BaSrGaAl (Amm2, #38) / DFT-r2SCAN / (ρλ)_max (worst transport axis): 54.4 ×10⁻¹⁶ Ω m²
RbAcAu2Sb2 (P-3m1, #164) / r2SCAN+rVV10 / volume: 31 Å^3/atom
ML Sb2Te3 contacted by TiSe2 / r2SCAN+rVV10 with HSE06 band edges (remark: this method failed a lab check: a barrier's change between two contacts, against spectra) / E_c − E_F at the interface: 0.534 eV / E_F − E_v at the interface: 0.20 eV
Ti5SSe8Te (P3m1, #156) / rev-vdW-DF2 / calculated energy gap: 0.0 eV
Ca5CdPb3 (P6_3/mcm, #193) / DFT-r2SCAN / electronic density of states N(E_F) with SO coupling: 0.64 per eV per atom
MgZn2-type TbTc2, (10-11)-oriented surface, terminated by half a layer of Tc, with TbTc beneath / DFT-r2SCAN / surface energy: 2.0 J m-2
BaMg2S3 (Immm) / PET-OMAD-S (machine-learned potential) (remark: without LO-TO splitting) / highest Γ-point phonon frequency: 343 cm-1
TaRhNi2 (I4/mmm, #139) / DFT-r2SCAN / a: 3.698 Å / length of lattice vector c: 7.536 Å / density: 12.93 g/cm³ / mean distance to the closest neighbouring atom: 2.615 Å